Calculated properties

Compound & Space group & Case & Method & Remark & Result \\
\hline
GaN & - & Fe$_{\mathrm{i}}$ center, optimal growth conditions for forming the defect & r2SCAN with HSE06 band edges & - & formation energy in the +2 charge state with the Fermi level at the valence band maximum 1.74 eV; formation energy in the +1 charge state with the Fermi level at the valence band maximum 3.49 eV; formation energy in the 0 charge state with the Fermi level at the valence band maximum 6.44 eV \\
monoclinic Bi$_{10}$Mo$_{3}$O$_{24}$ & #5 & H$_{\mathrm{i}}$ center, optimal growth conditions for forming the defect & r2SCAN with HSE06 band edges & - & formation energy in the +1 charge state with the Fermi level at the valence band maximum -1.89 eV; formation energy in the 0 charge state with the Fermi level at the valence band maximum 0.83 eV; formation energy in the -1 charge state with the Fermi level at the valence band maximum 4.17 eV \\
MgCdO2 & R-3m & interstitial H, in the growth that favours it most & r2SCAN with HSE06 band edges & - & formation energy in the +1 charge state with the Fermi level at the valence band maximum -0.84 eV; formation energy in the 0 charge state with the Fermi level at the valence band maximum 2.08 eV \\
alpha-As$_{2}$Te$_{3}$ & #12 & As$_{\mathrm{i}}$ center, optimal growth conditions for forming the defect & r2SCAN+rVV10 with HSE06 band edges & further charges may be stable; From another starting structure this defect rearranged the whole cell, so a lower form exists, its energies are upper limits, and its levels may be wrong & formation energy in the +3 charge state with the Fermi level at the valence band maximum 0.51 eV; formation energy in the +2 charge state with the Fermi level at the valence band maximum 1.03 eV; formation energy in the +1 charge state with the Fermi level at the valence band maximum 1.39 eV \\
SiSe2 & P21/c & As on Se's site, site 4e at 0.42 0.17 0.4, in the growth that favours it most & r2SCAN+rVV10 with HSE06 band edges & - & formation energy in the +1 charge state with the Fermi level at the valence band maximum 0.75 eV; formation energy in the 0 charge state with the Fermi level at the valence band maximum 1.05 eV; formation energy in the -1 charge state with the Fermi level at the valence band maximum 2.59 eV \\
triclinic Ba$_{4}$La$_{3}$F$_{17}$ & #1 & Y$_{\mathrm{Ba}}$ center, 1a site at x = 0.43, y = 0.84, z = 0.7, growth conditions giving the lowest defect formation energy & r2SCAN with HSE06 band edges & - & formation energy in the +1 charge state with the Fermi level at the valence band maximum -5.99 eV; formation energy in the -1 charge state with the Fermi level at the valence band maximum 8.37 eV \\
orthorhombic Ag$_{2}$BiSbSe$_{4}$ & #74 & Bi$_{\mathrm{Ag}}$ center, 4a site at x = 0, y = 0, z = 0, growth conditions giving the lowest defect formation energy & r2SCAN with HSE06 band edges & further charges may be stable & formation energy in the +2 charge state with the Fermi level at the valence band maximum 0.11 eV; formation energy in the +1 charge state with the Fermi level at the valence band maximum 0.76 eV; formation energy in the 0 charge state with the Fermi level at the valence band maximum 1.42 eV \\
α-GaPO$_{4}$ & - & S$_{\mathrm{O}}$ center, 6c position, (x, y, z) = (0.13, 0.73, 0.8), growth chemical potentials minimizing the defect's E$_{form}$ & r2SCAN with HSE06 band edges & - & formation energy in the +2 charge state with the Fermi level at the valence band maximum -1.32 eV; formation energy in the +1 charge state with the Fermi level at the valence band maximum -0.77 eV; formation energy in the 0 charge state with the Fermi level at the valence band maximum 0.87 eV \\
Ta9VO25 & I-4 & V on Ta's site, site 8g at 0.12 0.68 1.0, in the growth that favours it most & r2SCAN with HSE06 band edges & - & formation energy in the 0 charge state with the Fermi level at the valence band maximum 0.87 eV; formation energy in the -1 charge state with the Fermi level at the valence band maximum 3.49 eV; formation energy in the -2 charge state with the Fermi level at the valence band maximum 6.76 eV \\
tetragonal CuMg$_{2}$GaSe$_{4}$ & #121 & N$_{\mathrm{Se}}$ center, optimal growth conditions for forming the defect & r2SCAN with HSE06 band edges & further charges may be stable & formation energy in the 0 charge state with the Fermi level at the valence band maximum 2.58 eV; formation energy in the -1 charge state with the Fermi level at the valence band maximum 3.26 eV \\
monoclinic Cu$_{2}$CdGeTeS$_{3}$ & #8 & v$_{\mathrm{Cu}}$ center, optimal growth conditions for forming the defect & r2SCAN with HSE06 band edges & - & formation energy in the 0 charge state with the Fermi level at the valence band maximum 0.63 eV; formation energy in the -1 charge state with the Fermi level at the valence band maximum 0.68 eV \\
monoclinic CuGaTeSe & #9 & Si$_{\mathrm{Ga}}$ center, optimal growth conditions for forming the defect & r2SCAN+rVV10 with HSE06 band edges & further charges may be stable & formation energy in the +1 charge state with the Fermi level at the valence band maximum 0.13 eV; formation energy in the 0 charge state with the Fermi level at the valence band maximum 1.37 eV; formation energy in the -1 charge state with the Fermi level at the valence band maximum 2.52 eV \\